According to r2SCAN, Sc3SnB (space group Pm-3m) has a mean CLTE (1000 K) of 10.2 ppm/K and a mean CLTE (1300 K) of 10.2 ppm/K. According to r2SCAN, Al4CO4 (space group Cmc21) has a mean CLTE (1000 K) of 4.4 ppm/K and a mean CLTE (1300 K) of 4.5 ppm/K.